According to DFT (r2SCAN), the (112) surface of Rb2Zn2As2Br (space group I4/mmm) has an E_vac − E_VBM of 3.6 eV.